Computed values

Q: What does SevenNet-l3i5 (machine-learned potential) give for the copper tin antimonide CuSnSb (P3m1) (remark: doubtful: it relaxed to a cell whose proportions differ from the given one's by over 8%)?
A: The conventional cell volume (Z = 1) is 75.10 Å³.

Task: estimate the r2SCAN meta-GGA result for rock salt cadmium monoxide.
Answer: conventional cell volume 104.2 Å³ and number of atoms in the cell 8

Task: estimate the DFT (PBE) result for the zirconium chromium germanide Zr10Cr3Ge (Ama2).
Answer: conventional cell volume 1152 Å³ and number of formula units Z 4

Q: What does PET-OMat-S (machine-learned potential) give for Cd4Se3S (P-43m)?
A: The conventional cell volume is 231.4 Å³ and the number of atoms in the cell is 8.

Task: estimate the HSE06 hybrid DFT result for intermetallic LaZnSn2 (P4/nmm).
Answer: conventional cell volume 206.4 Å³ and number of atoms in the cell 8

Q: What does r2SCAN meta-GGA give for intermetallic Ba2Sr6Ir (Fm-3m)?
A: The conventional cell volume is 1881 Å³ and the number of atoms in the cell is 36.

Task: estimate the r2SCAN meta-GGA result for Ti3Sn7O20 (Cmmm).
Answer: conventional cell volume 695.4 Å³, number of atoms in the cell 60 and volume per atom 11.59 Å³

Task: estimate the r2SCAN+D4 result for the sodium magnesium arsenide NaMgAs (P4/nmm).
Answer: conventional cell volume 135.8 Å³ and number of atoms in the cell 6

Q: What does DFT (PBEsol) give for GaSb3Se2Te4 (Cm)?
A: The conventional cell volume (20 atoms) is 574.2 Å³.

Q: What does DFT (PBE) give for the barium molybdenum arsenide BaMo2As2 (I4/mmm)?
A: The conventional cell volume (Z = 2) is 224.3 Å³.

Task: estimate the DFT (PBEsol) result for intermetallic Ru5Rh3 (Im-3m).
Answer: conventional cell volume (Z = 2) 221.1 Å³

Q: What does MACE-MPA-0 (machine-learned potential) give for Cu6In3ScGa2O12 (P-31m)?
A: The conventional cell volume (Z = 1) is 316.4 Å³.